## TiNb$_{4}$C$_{5}$ (R$\bar{3}$m)
HSE06 results
conventional cell volume (hexagonal axes, Z = 3): 325.0 Å³
volume per atom: 10.83 Å³

## VCrO$_{4}$ (Cmmm)
SevenNet-l3i5 (machine-learned potential) results
conventional cell volume: 122.7 Å³
number of atoms in the cell: 12
volume per atom: 10.22 Å³

## Mo$_{4}$W$_{3}$Nb$_{2}$ (P$\bar{3}$m1)
PBEsol results
unit cell volume (Z = 1): 142.8 Å³

## ZrCl$_{3}$ (P6$_{3}$/mcm)
PET-OMat (a learned potential that was trained on PBE), at its own relaxed structure and not DFT's results
cell volume (Z = 2): 263.8 Å³

## Ni$_{2}$CaSb$_{2}$ (C2/m)
PET-OMat-S (machine-learned potential) results
unit cell volume: 205.4 Å³
number of atoms in the cell: 10

## In$_{9}$Ba$_{19}$N$_{9}$ (C2/m)
r2SCAN results
unit cell volume (Z = 4): 4649 Å³
volume per atom: 31.41 Å³

## RuLaGe (P6$_{3}$/mmc)
r2SCAN results
unit cell volume: 134.3 Å³
number of formula units Z: 2

## C$_{17}$H$_{14}$CuN$_{3}$S (P$\bar{1}$)
r²SCAN+rVV10 results
volume of the conventional unit cell (Z = 2): 700.6 Å³

## HgAsSe$_{2}$ (R$\bar{3}$m)
PET-OMat-S (machine-learned potential) results
volume of the conventional unit cell (hexagonal axes): 286.2 Å³
number of formula units Z: 3

## SrRb$_{2}$F$_{2}$I$_{2}$ (I4/mmm)
OFR2 results
unit cell volume (Z = 2): 430.9 Å³

## Zr$_{4}$CN (Cmmm)
OFR2 results
cell volume (12 atoms): 197.0 Å³

## C11H11NO3 (P-1)
r²SCAN+rVV10 results
unit cell volume (52 atoms): 471.1 Å³
volume per atom: 9.060 Å³

## MnBaP$_{2}$Se$_{8}$ (P$\bar{3}$)
r2SCAN results
unit cell volume: 303.6 Å³
number of formula units Z: 1

## Cu4ZnCdAl2Te8 (Amm2)
PBEsol results
unit cell volume: 871.3 Å³
number of formula units Z: 2
volume per atom: 27.23 Å³

## CrGeS2 (R-3m)
PBEsol results
remark: not the ground state
unit cell volume (hexagonal axes): 222.9 Å³
number of atoms in the cell: 12

## zinc-blende SiGe
WC results
volume of the unit cell (8 atoms): 171.5 Å³

## GaRuFe (P1)
PBEsol results
cell volume V: 152.0 Å³
number of atoms in the cell: 12

## Pd$_{3}$NaB (P6/mmm)
r²SCAN+SOC results
volume of the unit cell: 147.4 Å³
number of atoms in the cell: 10
volume per atom: 14.74 Å³

## Ag$_{2}$Cs$_{3}$O$_{4}$ (Cmcm)
r2SCAN results
cell volume (Z = 4): 821.9 Å³
volume per atom: 22.83 Å³

## TiVCN (R3m)
HSE06 results
cell volume (hexagonal axes, 12 atoms): 108.6 Å³

## BiSb$_{3}$TeS$_{5}$ (Pm)
MACE-MPA-0 (machine-learned potential) results
unit-cell volume: 585.9 Å³
number of atoms in the cell: 20

## AlDy$_{2}$FrO$_{5}$ (Pnma)
r2SCAN results
cell volume: 581.4 Å³
number of atoms in the cell: 36

## CuTa (R$\bar{3}$m)
PBEsol results
cell volume (hexagonal axes): 90.36 Å³
number of formula units Z: 3

## Zn$_{4}$BaO$_{5}$ (C2)
r2SCAN results
unit cell volume: 544.8 Å³
number of formula units Z: 4

## Ca$_{2}$SeTe (P$\bar{6}$m2)
PBEsol results
conventional cell volume: 140.0 Å³
number of formula units Z: 1

## MnMg$_{2}$N$_{2}$ (C2/m)
r2SCAN results
cell volume: 236.6 Å³
number of atoms in the cell: 20
volume per atom: 11.83 Å³

## CrPdKF$_{6}$ (F$\bar{4}$3m)
r2SCAN results
conventional cell volume: 537.1 Å³
number of formula units Z: 4
volume per atom: 14.92 Å³

## V$_{4}$NbZr (F$\bar{4}$3m)
PBEsol results
unit cell volume: 367.0 Å³
number of formula units Z: 4

## K2PbNb2O7 (I4/mmm)
r2SCAN results
unit cell volume (Z = 2): 348.2 Å³

## C2H6O6S2Zn (Cc)
r²SCAN+rVV10 results
volume of the unit cell: 687.5 Å³
number of atoms in the cell: 68

## HfSc$_{2}$MnSe$_{6}$ (C2/m)
r²SCAN+rVV10 results
cell volume (20 atoms): 472.2 Å³

## Ba3Ge7S17 (P1)
HSEsol results
conventional cell volume (27 atoms): 644.8 Å³